tetragonal ordered ZnSe0.5S0.5 (P-4m2), hole-type charge carriers; r2SCAN + spin-orbit coupling; 600 K Seebeck coefficient when doped to 1e+18 carriers per cubic centimeter 627 uV/K; 600 K Seebeck coefficient when doped to 1e+19 carriers per cubic centimeter 430 uV/K; 600 K Seebeck coefficient when doped to 1e+20 carriers per cubic centimeter 246 uV/K; 600 K Seebeck coefficient when doped to 1e+21 carriers per cubic centimeter 108 uV/K
monoclinic ordered Ba0.2Sr0.8O (C2/m), electrons as charge carriers; HSE06 + spin-orbit coupling; 600 K Seebeck coefficient when doped to 1e+18 carriers per cubic centimeter -601 uV/K; 600 K Seebeck coefficient when doped to 1e+19 carriers per cubic centimeter -404 uV/K; 600 K Seebeck coefficient when doped to 1e+20 carriers per cubic centimeter -216 uV/K; 600 K Seebeck coefficient when doped to 1e+21 carriers per cubic centimeter -72 uV/K
Bi2O3 (P21/c), holes; HSE06 + spin-orbit coupling; 600 K Seebeck coefficient when doped to 1e+18 carriers per cubic centimeter 692 uV/K; 600 K Seebeck coefficient when doped to 1e+19 carriers per cubic centimeter 494 uV/K; 600 K Seebeck coefficient when doped to 1e+20 carriers per cubic centimeter 297 uV/K; 600 K Seebeck coefficient when doped to 1e+21 carriers per cubic centimeter 107 uV/K
monoclinic NbLaSr2O6 (P2_1/c), electrons as charge carriers; HSE06 + spin-orbit coupling; 600 K Seebeck coefficient when doped to 1e+18 carriers per cubic centimeter -642 uV/K; 600 K Seebeck coefficient when doped to 1e+19 carriers per cubic centimeter -446 uV/K; 600 K Seebeck coefficient when doped to 1e+20 carriers per cubic centimeter -267 uV/K; 600 K Seebeck coefficient when doped to 1e+21 carriers per cubic centimeter -138 uV/K
monoclinic ScAg5F8 (C2), electrons as charge carriers; r2SCAN + spin-orbit coupling; 600 K Seebeck coefficient when doped to 1e+18 carriers per cubic centimeter -503 uV/K; 600 K Seebeck coefficient when doped to 1e+19 carriers per cubic centimeter -308 uV/K; 600 K Seebeck coefficient when doped to 1e+20 carriers per cubic centimeter -131 uV/K
hexagonal ordered Ba1.5Sr1.5SbN (P6_3/mmc), hole-type charge carriers; r2SCAN + spin-orbit coupling (remark: The undoped crystal's own electrons and holes change the coefficient by 10 μV/K or more up to 10¹⁸ per cm³ at 900 K, and the second set's often at heavier doping and lower temperature too. Those values hang on the gap, and on giving electrons and holes the same relaxation time. r2SCAN usually makes a gap too narrow. HSE06 gives these bands a gap of 1.25 eV); 600 K Seebeck coefficient when doped to 1e+18 carriers per cubic centimeter 476 uV/K; 600 K Seebeck coefficient when doped to 1e+19 carriers per cubic centimeter 287 uV/K; 600 K Seebeck coefficient when doped to 1e+20 carriers per cubic centimeter 144 uV/K
rhombohedral In4CdP4S (R3m), electrons as charge carriers; HSE06 + spin-orbit coupling; 600 K Seebeck coefficient when doped to 1e+18 carriers per cubic centimeter -297 uV/K; 600 K Seebeck coefficient when doped to 1e+19 carriers per cubic centimeter -127 uV/K
NdAlO3 (R-3c), holes; r2SCAN + spin-orbit coupling; 600 K Seebeck coefficient when doped to 1e+18 carriers per cubic centimeter 812 uV/K; 600 K Seebeck coefficient when doped to 1e+19 carriers per cubic centimeter 614 uV/K; 600 K Seebeck coefficient when doped to 1e+20 carriers per cubic centimeter 416 uV/K; 600 K Seebeck coefficient when doped to 1e+21 carriers per cubic centimeter 224 uV/K
MgSiO3 (Pbca), holes; r2SCAN + spin-orbit coupling (remark: The holes are so heavy that they may hop rather than move in bands, which the calculation assumes); 600 K Seebeck coefficient when doped to 1e+18 carriers per cubic centimeter 774 uV/K; 600 K Seebeck coefficient when doped to 1e+19 carriers per cubic centimeter 576 uV/K; 600 K Seebeck coefficient when doped to 1e+20 carriers per cubic centimeter 377 uV/K; 600 K Seebeck coefficient when doped to 1e+21 carriers per cubic centimeter 176 uV/K
orthorhombic ordered MgSe0.75S0.25 (Pmn2_1), hole-type charge carriers; HSE06 + spin-orbit coupling; 600 K Seebeck coefficient when doped to 1e+18 carriers per cubic centimeter 677 uV/K; 600 K Seebeck coefficient when doped to 1e+19 carriers per cubic centimeter 479 uV/K; 600 K Seebeck coefficient when doped to 1e+20 carriers per cubic centimeter 286 uV/K; 600 K Seebeck coefficient when doped to 1e+21 carriers per cubic centimeter 118 uV/K
trigonal Zn2SrP2 (P-3m1), electrons as charge carriers; r2SCAN + spin-orbit coupling (remark: The undoped crystal's own electrons and holes change the coefficient by 10 μV/K or more up to 10¹⁸ per cm³ at 900 K, and the second set's often at heavier doping and lower temperature too. Those values hang on the gap, and on giving electrons and holes the same relaxation time. r2SCAN usually makes a gap too narrow. HSE06 gives these bands a gap of 1.45 eV); 600 K Seebeck coefficient when doped to 1e+18 carriers per cubic centimeter -626 uV/K; 600 K Seebeck coefficient when doped to 1e+19 carriers per cubic centimeter -429 uV/K; 600 K Seebeck coefficient when doped to 1e+20 carriers per cubic centimeter -239 uV/K; 600 K Seebeck coefficient when doped to 1e+21 carriers per cubic centimeter -87 uV/K
rhombohedral AuOF (R-3), hole-type charge carriers; r2SCAN + spin-orbit coupling (remark: The holes are so heavy that they may hop rather than move in bands, which the calculation assumes); 600 K Seebeck coefficient when doped to 1e+18 carriers per cubic centimeter 789 uV/K; 600 K Seebeck coefficient when doped to 1e+19 carriers per cubic centimeter 591 uV/K; 600 K Seebeck coefficient when doped to 1e+20 carriers per cubic centimeter 392 uV/K; 600 K Seebeck coefficient when doped to 1e+21 carriers per cubic centimeter 193 uV/K